compound & space group & method & remark & result \\
\hline
Ba$_{2}$H$_{3}$PO$_{3}$(HPO$_{3}$)$_{2}$ & #1 & r²SCAN & - & net moment 0.00 μB/formula unit \\
CsBa$_{11}$Th$_{4}$Au$_{24}$Zn$_{8}$ & #183 & r²SCAN & - & net magnetisation 0.00 μB per formula unit \\
Si$_{2}$Se & #63 & B3LYP & - & total magnetic moment 0.00 μB per formula unit \\
VMoPt2 & Cmmm & r²SCAN & - & magnetic moment 0.00 μB/formula unit \\
Fe$_{4}$Pd$_{4}$Ni & #139 & optB86b-vdW & another spin order may be lower & total magnetization per formula unit 13.16 Bohr magnetons \\
Tl2CuCoF6 & I4/mmm & r2SCAN+U & - & total spin moment 2.0 μB/formula unit \\
CsPd5SnTe2 & P4/mmm & r2SCAN+rVV10 & - & magnetic moment per formula unit 0.00 μB \\
Ni$_{3}$Pd$_{3}$AgBi & #38 & LDA & - & magnetic moment 0.04 μB per formula unit \\
o-MAX TiMo$_{2}$AlC$_{2}$ & - & GGA-PBEsol & - & magnetic moment 0.00 μB per formula unit \\
NaN & Immm & r²SCAN & - & total spin moment 0.00 μB per formula unit \\
C14H22CuN4 & P-1 & SOGGA11 & another spin order may be lower & total spin moment 1.00 μB/formula unit \\
CsTl$_{2}$GaF$_{6}$ & #14 & HSE & - & total magnetization per formula unit 0.00 Bohr magnetons \\
Li$_{2}$V$_{3}$O$_{7}$ & #69 & PBE+U & another spin order may be lower & net moment 3.0 μB/formula unit \\
CoCuSn$_{2}$ & #119 & GGA-PBEsol & another spin order may be lower & total magnetic moment per formula unit 0.84 μB \\
BeGa2GeN4 & Pmn21 & r²SCAN & - & total magnetic moment per formula unit 0.00 μB \\
Lu3Al2B3O12 & Ia-3d & r²SCAN & - & net magnetic moment 0.00 μB/formula unit \\
LuU2O2Se3 & I4/mmm & r²SCAN & the magnetic order is undecided & magnetic moment per formula unit 4.90 μB \\
HfNbTi$_{2}$O$_{8}$ & #35 & GGA-PBEsol & another spin order may be lower & total magnetization per formula unit 0.78 Bohr magnetons \\
SbAs$_{3}$Te$_{6}$ & #11 & r2SCAN+rVV10 & - & net magnetic moment 0.00 μB per formula unit \\
Cs$_{3}$Ag$_{3}$Sb$_{2}$ & #166 & r²SCAN & - & total magnetization per formula unit 0.00 Bohr magnetons \\
CsZnF$_{4}$ & #15 & r²SCAN & - & total magnetization per formula unit 0.00 Bohr magnetons \\
Mn$_{2}$Ga & #62 & r²SCAN & - & total spin moment 0.00 μB per formula unit \\
Sc$_{2}$Hf$_{3}$Si$_{3}$ & #193 & r²SCAN & - & net magnetisation 0.00 μB per formula unit \\
NaMg$_{14}$GaS$_{16}$ & #139 & HSE & - & total spin moment 0.00 μB per formula unit \\
L12 CrPt$_{3}$ & - & r²SCAN & - & total magnetization per formula unit 3.01 Bohr magnetons \\
Zr$_{3}$Cd$_{3}$O & #227 & r²SCAN & - & total magnetic moment 0.00 μB per formula unit \\
Y$_{2}$Ni$_{4}$Ga$_{3}$Si & #115 & r²SCAN & - & net magnetisation 0.6 μB per formula unit \\
NaMgZnAlTe$_{4}$ & #7 & r²SCAN & - & magnetic moment 0.00 μB per formula unit \\
Gd$_{3}$Si$_{6}$N$_{11}$ & #100 & r²SCAN & - & magnetic moment 7.0 μB per formula unit \\
V2Co3Ni & C2 & GGA-PBEsol & another spin order may be lower & net magnetisation 1.49 μB per formula unit \\
half-Heusler LiCaP & F-43m & r²SCAN & - & total spin moment 0.00 μB/formula unit \\
PbSiN$_{2}$ & #33 & r²SCAN & - & magnetic moment 0.00 μB per formula unit \\